Calculations on monoclinic Ag2SiF6 (space group C2/m) with r²SCAN shifted to the HSE06 gap yield a refractive index for 589 nm light polarised parallel to the b-axis of 1.54, a n (λ = 589 nm, E at 13° to c) of 1.54 and a n(589 nm) at 51° from the a axis of 1.56. Calculations on monoclinic Ba3Sr6Mg (space group P21/m) with r²SCAN yield an enthalpy of formation of 0.01 eV atom⁻¹.